Computed values

| crystal | symmetry | functional | result |
|---|---|---|---|
| C10H9BrN2O3 | P-1 | r²SCAN+rVV10 | energy above hull 301 meV/atom; cohesive energy 4.94 eV/atom; density 1.90 g/cm³ |
| Ti6IrSe2 (titanium iridium selenide) | P-62m | r²SCAN | volume 16.2 Å³/atom |